At the optB86b-vdW level, EuSe₂ (europium diselenide) (I4/mcm) shows a site-resolved spin magnetic moment of Eu of 6.69 Bohr magnetons.